Simulation summary

ZnAl2GeN4 (I-42m), calculated at 300 K by r2SCAN → 50% thermal conductivity accumulation frequency at 100 nm grain size 146 cm⁻¹, 90% thermal conductivity accumulation frequency at 100 nm grain size 335 cm⁻¹
LaScRh2Ga2 intermetallic (P-3m1) by r2SCAN → Re εr at 633 nm wavelength -3.1, imaginary relative permittivity (2nk) at 633 nm 18
Y4PdAu3 intermetallic (Pmm2), (0 0 1) surface plane, Y termination above Au and Au by r2SCAN → work function φ 3.30 eV
Ag5Hf2F13 (P1) by r2SCAN+rVV10 → formation energy per atom -2.63 eV atom⁻¹
Ag5SbS4(110) with a TaSi2(0001) overlayer by r2SCAN+rVV10 → shortest distance across the interface 2.28 Å, interface dipole barrier -0.67 eV
PuFeAl intermetallic (C2/m) by r2SCAN → n(Al 3p) per atom summed over filled states 2.0, band center ε_3p − EF of occupied Al states -2.44 eV
ScMnSi (P4/nmm) by r2SCAN → maximum local moment m_max 3.30 Bohr magnetons, spontaneous magnetization 0.00 T, abs(P(EF)) 0.00 %, energy advantage of parallel spin alignment over the best alternative arrangement -28 meV per magnetic atom
MoRu3Al2 intermetallic (P4/mmm), (1 1 0) surface plane, 4.2 Å thick film by r2SCAN → work function φ 4.80 eV